formula & symmetry & case & theory & remark & result \\
\hline
Ag3GeS4 (110) surface & Pmn21, no. 31 & slab thickness = 10.2 Å & r²SCAN & - & specific surface energy 0.20 J m⁻² \\
AuAs3 & Pmm2, no. 25 & - & r²SCAN & - & plasma frequency ωp 7.40 eV; Fermi-surface rms average of vF 11.4 ×10⁵ m/s; electrical resistivity times electron MFP 10.7 ×10⁻¹⁶ Ω m²; lowest plasma frequency ωp 6.36 eV; Drude plasma energy (maximum over directions) 8.51 eV; figure of merit ρλ along the optimal transport axis 8.42 ×10⁻¹⁶ Ω m² \\
C2H18N8O8P2 & P-1 & holes & HSE06 + spin-orbit coupling & - & maximum PF/τ at 300 K 7.6 ×10¹⁰ W/(m K² s); maximum PF/τ at 600 K 12 ×10¹⁰ W/(m K² s); maximum PF/τ at 900 K 13 ×10¹⁰ W/(m K² s) \\
KLi2As & Pmmn, no. 59 & - & HSE06 & - & ΔEf -0.68 eV atom⁻¹ \\
orthorhombic BaPd(111)/cubic MgS(100) junction & - & - & r²SCAN+rVV10 & this method failed a lab check: work of separation & work of separation (WoS) 0.569 J m⁻² \\
LaZn9Al2 & I41/amd, no. 141 & - & r²SCAN & - & aluminum 3p occupation number per atom 3.4; normalized first moment of the occupied Al 3p projected density of states about EF -4.05 eV \\
CsCdBi & P4/nmm, no. 129 & - & HSE06 & - & calculated band gap 0.00 eV \\
BaGd2Mn2O7 & P42/mnm & - & r²SCAN+U & - & plasma frequency ωp 2.09 eV; Fermi-surface rms average of vF 4.91 ×10⁵ m/s; electrical resistivity times electron MFP 58.6 ×10⁻¹⁶ Ω m²; lowest plasma frequency ωp 0.03 eV; Drude plasma energy (maximum over directions) 2.57 eV; figure of merit ρλ along the optimal transport axis 39.1 ×10⁻¹⁶ Ω m² \\
MnP-type rhodium monoarsenide & - & - & r²SCAN & - & elastic compliance constant s11 at T = 0 K 6.20 1/TPa; elastic compliance constant s22 at T = 0 K 6.97 1/TPa; elastic compliance constant s33 at T = 0 K 6.88 1/TPa; elastic compliance constant s12 at T = 0 K -2.52 1/TPa; elastic compliance constant s13 at T = 0 K -2.08 1/TPa; elastic compliance constant s23 at T = 0 K -2.43 1/TPa \\
dimolybdenum nitride & Pmm2, no. 25 & - & r²SCAN & - & molybdenum 4d occupation number per atom 4.8; normalized first moment of the occupied Mo 4d projected density of states about EF -3.13 eV; nitrogen 2p occupation number per atom 4.0; normalized first moment of the occupied N 2p projected density of states about EF -6.31 eV \\
CsYCuCl5 & C2/c & - & r²SCAN+rVV10 & - & calculated band gap 2.43 eV \\
SrPdWO6 (0001) surface & P312, no. 149 & a half-occupied layer of Sr termination above 3 O, from the bulk band edges & r²SCAN & - & E_vac − E_VBM 4.30 eV \\
TaPtIn & F-43m, no. 216 & - & HSE06 & - & lattice parameter along the a axis 6.212 Å; mass density 13.60 g/cm³; average nearest-neighbor distance ⟨dNN⟩ 2.690 Å; average nearest-neighbor distance around In (CN = 4) 2.690 Å \\
RhCuSn4 & I41/amd, no. 141 & - & r²SCAN & - & N(EF) with SOC 0.34 per eV per atom \\
VCoPt6 & P4/mmm, no. 123 & - & r²SCAN & - & Vzz(V) 1.73 ×10²¹ V/m²; ηQ(V) 0.95; magnitude of CQ(V) 2.17 MHz; highest V NQR frequency 0.421 MHz; Vzz(Co) 4.55 ×10²¹ V/m²; ηQ(Co) 0.00 \\
CaYbI4 & P2/m & - & r²SCAN+rVV10 & - & electron band mass 0.60 m0 \\